Simulation summary

Within an optimally tuned hybrid (PBE-based, with a spin-orbit correction), wurtz-kesterite ZnAg₂SiS₄ is found to have a calculated excess of the least direct gap over the band gap, by the optimally tuned hybrid of 0.10 eV.